{"formula": "LiNaRb4B2P4", "sg": "#8", "xc": "WC", "direction-averaged hole mass mh (harmonic mean) [m₀]": 1.178}
{"formula": "FeRbO6I", "sg": "#149", "xc": "rMS-RPBEl", "remark": "doubtful", "direction-averaged hole mass mh (harmonic mean) [m₀]": 3.438}
{"formula": "Zn4Mg4Se3S5", "sg": "#1", "xc": "HSE06 hybrid DFT", "direction-averaged hole mass mh (harmonic mean) [m₀]": 0.550, "polycrystalline shear modulus in the Voigt-Reuss-Hill approximation [GPa]": 24.00, "Young's modulus (Voigt–Reuss–Hill average) [GPa]": 63.76, "max. Γ phonon freq. (computed cell) [cm⁻¹]": 355.1, "mixing energy relative to MgZnS2 and MgZnSe2 in the Pna21 structure [meV atom⁻¹]": 2.346, "νH": 0.328}
{"formula": "O3-sodium cobalt oxide", "sg": "#166", "xc": "DFT (PBEsol)", "direction-averaged hole mass mh (harmonic mean) [m₀]": 4.245}